Within PBEsol, VNbC2 (P-6m2) is found to have a volume of the unit cell of 39.45 Å³ and a number of formula units Z of 1.
Within rMS-RPBEl, Mg6InSn (P4/mmm) is found to have a volume of the unit cell (8 atoms) of 183.9 Å³.